Computed values

When Al4Co5Si [P4/mmm, no. 123] is calculated with PBEsol+DMFT, the γ is 23.56 mJ/(mol K²). We ran r²SCAN, harmonic, at constant volume on Li5Sr3Ag2 [P4/mbm] and found that its constant-volume heat capacity at 298 K (r2SCAN, harmonic approximation) is 234 J/(mol K). When TaNbN2 [Pmma] (1 + 1 superlattice) is calculated with PBEsol+DMFT, the γ is 1.992 mJ/(mol K²). When Sr2Mg3Ga2 [C2/m] is calculated with DFT (r2SCAN), the energy above the convex hull is 56 meV per atom, the cohesive energy Ec is 2.33 eV per atom, the DOS(EF) is 0.41 per eV per atom, the Sommerfeld constant without mass enhancement is 6.79 mJ/(mol K²) and the density ρ is 3.36 g/cc. When V4Cr2Al3C3 [C2/c] is calculated with DFT (r2SCAN), the energy above the convex hull is 58 meV per atom, the cohesive energy Ec is 5.37 eV per atom, the DOS(EF) is 0.44 per eV per atom, the Sommerfeld constant without mass enhancement is 12.6 mJ/(mol K²) and the density ρ is 5.04 g/cc. When Sr4Ti3O10 [I4/mmm] is calculated with DFT (r2SCAN), the phonon entropy at 50 K is 24 J/(mol K), the phonon entropy at 100 K is 100 J/(mol K), the phonon entropy at 200 K is 255 J/(mol K), the phonon entropy at 298 K is 381 J/(mol K), the phonon entropy at 600 K is 643 J/(mol K) and the phonon entropy at 1000 K is 852 J/(mol K). When Ir2TaV [P4/mmm, no. 123] (1/1 superlattice) is calculated with PBEsol+DMFT, the γ is 9.732 mJ/(mol K²). We ran DFT (r2SCAN) on the PdIn intermetallic and found that its relative volume of formation is -15.4 %, its formation energy is -110.6 kJ/mol, its energy above competing phases is 0.132 kJ/mol, its modulus of elasticity is 91.4 GPa, its modulus of hydrostatic compression is 134 GPa and its elastic shear modulus is 33 GPa. We ran DFT (r2SCAN) on Sr2LaAg6 [P6/mmm] and found that its energy above the convex hull is 22 meV per atom, its cohesive energy Ec is 3.02 eV per atom, its DOS(EF) is 0.49 per eV per atom, its Sommerfeld constant without mass enhancement is 10.35 mJ/(mol K²) and its density ρ is 6.83 g/cc. We ran DFT (r2SCAN) on Ba2Cu2Zn15 [R-3m] and found that its energy above the convex hull is 89 meV per atom, its cohesive energy Ec is 1.92 eV per atom, its DOS(EF) is 0.39 per eV per atom, its Sommerfeld constant without mass enhancement is 17.5 mJ/(mol K²) and its density ρ is 7.03 g/cc. We ran r²SCAN+U on Mn2HfWO8 [Cmmm] and found that its phonon entropy at 50 K is 16 J/(mol K), its phonon entropy at 100 K is 54 J/(mol K), its phonon entropy at 200 K is 144 J/(mol K), its phonon entropy at 298 K is 223 J/(mol K), its phonon entropy at 600 K is 401 J/(mol K) and its phonon entropy at 1000 K is 546 J/(mol K). We ran DFT (r2SCAN) on Ba8PdSn2 [C2/m, no. 12] and found that its energy above the convex hull is 76 meV per atom, its cohesive energy Ec is 2.92 eV per atom, its DOS(EF) is 0.65 per eV per atom, its Sommerfeld constant without mass enhancement is 16.8 mJ/(mol K²), its density ρ is 4.91 g/cc and its energy of formation including the spin-orbit interaction is -0.473 eV per atom. When AgCoGaLa2 [P4/mmm, no. 123] is calculated with DFT (r2SCAN), the energy above the convex hull is 125 meV per atom, the cohesive energy Ec is 3.92 eV per atom, the DOS(EF) is 0.85 per eV per atom, the Sommerfeld constant without mass enhancement is 10.00 mJ/(mol K²) and the density ρ is 6.74 g/cc. When amorphous C48Si27H15N10 at 2.221 g/cm³ is calculated with r²SCAN+rVV10 (remark: a learned potential made the glass), the vibrational entropy at 300 K is 1.088 k_B per atom and the zero-point energy (ZPE) is 145 meV per atom. When CoMg15O16 [R-3m, no. 166] is calculated with r²SCAN+U, quasi-harmonic to first order, at constant pressure, with the electrons' part, if any, the CP (r²SCAN+U, T = 300 K) is 608 J/(mol K). We ran DFT (r2SCAN) on Ba3CaSn3 [Cmcm, no. 63] and found that its energy above the convex hull is 63 meV per atom, its cohesive energy Ec is 3.34 eV per atom, its DOS(EF) is 0.12 per eV per atom, its Sommerfeld constant without mass enhancement is 1.96 mJ/(mol K²), its density ρ is 4.86 g/cc and its energy of formation including the spin-orbit interaction is -0.777 eV per atom. We ran r²SCAN, harmonic on Ge3Mn10Si3 [P-62m, no. 189] and found that its r2SCAN vibrational entropy at 298 K is 434 J/(mol K), its maximum Γ-point phonon frequency ω_max (r²SCAN, no non-analytic term correction) is 403 1/cm, its wavenumber of the largest imaginary mode at the r²SCAN level (written as negative, 0 if absent) is 0 1/cm, its r2SCAN wavenumber of the lowest Γ-point optical phonon (negative when imaginary) is 84 1/cm, its average phonon frequency (r2SCAN) is 219 1/cm and its DFT-r2SCAN zero point energy is 40.7 meV per atom. We ran DFT (r2SCAN) on A15 GaV3 [Pm-3n, no. 223] and found that its phonon entropy at 50 K is 5.2 J/(mol K), its phonon entropy at 100 K is 28.0 J/(mol K), its phonon entropy at 200 K is 76.4 J/(mol K), its phonon entropy at 298 K is 111.6 J/(mol K), its phonon entropy at 600 K is 178.4 J/(mol K) and its phonon entropy at 1000 K is 228.8 J/(mol K). When MgO16Ti3V5 [P1, no. 1] is calculated with DFT (r2SCAN), the energy above the convex hull is 79 meV per atom, the cohesive energy Ec is 6.25 eV per atom, the DOS(EF) is 0.13 per eV per atom, the Sommerfeld constant without mass enhancement is 7.8 mJ/(mol K²) and the density ρ is 4.18 g/cc. When CMo2 (α-CMo2, orthorhombic, carbon ordered, Pbcn) is measured, the Sommerfeld coefficient is 6.81 mJ/(mol K²). When CMo2 [P-31m, no. 162] is calculated with r²SCAN with the coupling to phonons, the γ (r2SCAN, with SOC correction if any) is 9.14 mJ/(mol K²). We ran DFT (r2SCAN) on BF4Rb [Pnma, no. 62] and found that its phonon entropy at 50 K is 31.8 J/(mol K), its phonon entropy at 100 K is 72.6 J/(mol K), its phonon entropy at 200 K is 128.4 J/(mol K), its phonon entropy at 298 K is 168.6 J/(mol K), its phonon entropy at 600 K is 253.8 J/(mol K) and its phonon entropy at 1000 K is 324.6 J/(mol K). When AuYZn [P-62m, no. 189] is calculated with DFT (r2SCAN), the energy above the convex hull is 8 meV per atom, the cohesive energy Ec is 3.75 eV per atom, the DOS(EF) is 0.63 per eV per atom, the Sommerfeld constant without mass enhancement is 4.47 mJ/(mol K²), the density ρ is 9.46 g/cc and the energy of formation including the spin-orbit interaction is -0.774 eV per atom. When Cu2Ir3 [R-3m, no. 166] is calculated with DFT (r2SCAN), the energy above the convex hull is 73 meV per atom, the cohesive energy Ec is 5.76 eV per atom, the DOS(EF) is 0.77 per eV per atom, the Sommerfeld constant without mass enhancement is 9.10 mJ/(mol K²), the density ρ is 17.51 g/cc and the energy of formation including the spin-orbit interaction is 0.061 eV per atom. We ran DFT (r2SCAN) on Au2Os2Th5 [Cmce, no. 64] and found that its energy above the convex hull is 41 meV per atom, its cohesive energy Ec is 6.39 eV per atom, its DOS(EF) is 0.81 per eV per atom, its Sommerfeld constant without mass enhancement is 17.19 mJ/(mol K²), its density ρ is 13.59 g/cc and its energy of formation including the spin-orbit interaction is -0.539 eV per atom. In experiments on S3Zr2 (phase not stated), the density is 4.29 g/cm³. When S3Zr2 [C2/m, no. 12] is calculated with DFT (r2SCAN), the energy above the convex hull is 0.0 meV per atom, the cohesive energy Ec is 5.92 eV per atom, the DOS(EF) is 0.47 per eV per atom, the Sommerfeld constant without mass enhancement is 5.50 mJ/(mol K²) and the density ρ is 4.51 g/cc. We ran DFT (r2SCAN) on Ba2CuGa4Ge3 [P-4m2, no. 115] and found that its energy above the convex hull is 95 meV per atom, its cohesive energy Ec is 3.47 eV per atom, its DOS(EF) is 0.35 per eV per atom, its Sommerfeld constant without mass enhancement is 8.2 mJ/(mol K²) and its density ρ is 6.26 g/cc. When B2InLuO6 [R-3, no. 148] is calculated with DFT (PBEsol), the mean high-frequency relative permittivity is 3.609, the average linear thermal expansion coefficient at 300 K is 3.885 ×10⁻⁶ K⁻¹, the heat-capacity-weighted average of the mode Grüneisen parameters at 300 K is 0.718, the CP(T = 300 K) is 163.6 J/(mol K), the entropy at 298.15 K is 168.4 J/(mol K) and the polarization-averaged long-wavelength refractive index is 1.900. When GdNi2P2 [I4/mmm, no. 139] is calculated with PBEsol+DMFT, the γ is 4.370 mJ/(mol K²). We ran r²SCAN+U on MoNbO6Sn [P4_2nm, no. 102] and found that its phonon entropy at 50 K is 7.2 J/(mol K), its phonon entropy at 100 K is 33.3 J/(mol K), its phonon entropy at 200 K is 99.0 J/(mol K), its phonon entropy at 298 K is 159.3 J/(mol K), its phonon entropy at 600 K is 292.5 J/(mol K) and its phonon entropy at 1000 K is 401.4 J/(mol K). We ran PBEsol+DMFT on Ni2Sc2Zn [Immm, no. 71] (at a pressure of 2 GPa) and found that its γ is 7.920 mJ/(mol K²). When Au2Cu5Pd [I4/mmm, no. 139] is calculated with DFT (r2SCAN), the energy above the convex hull is 10 meV per atom, the cohesive energy Ec is 3.88 eV per atom, the DOS(EF) is 0.26 per eV per atom, the Sommerfeld constant without mass enhancement is 4.96 mJ/(mol K²), the density ρ is 12.61 g/cc and the energy of formation including the spin-orbit interaction is -0.093 eV per atom. We ran DFT (r2SCAN) on La6Ru3Te [P2_1/m, no. 11] and found that its energy above the convex hull is 31 meV per atom, its cohesive energy Ec is 5.06 eV per atom, its DOS(EF) is 0.49 per eV per atom, its Sommerfeld constant without mass enhancement is 11.6 mJ/(mol K²), its density ρ is 7.00 g/cc and its energy of formation including the spin-orbit interaction is -0.579 eV per atom.